DFT results

Formula & Space group & Theory & Result \\
\hline
Ti$_3$O & #65 & GGA-PBEsol & unit cell volume (8 atoms) 104.3 Å³; volume per atom 13.03 Å³ \\
Zr$_4$Li$_3$F$_{19}$ & #2 & r²SCAN & unit cell volume (Z = 2) 686.9 Å³; volume per atom 13.21 Å³ \\
AlRb$_3$S$_3$ & #12 & r2SCAN+rVV10 & unit cell volume (Z = 4) 860.2 Å³ \\
Cd$_2$SeTe & #156 & GGA-PBE & unit cell volume 132.3 Å³; number of formula units Z 1; volume per atom 33.08 Å³ \\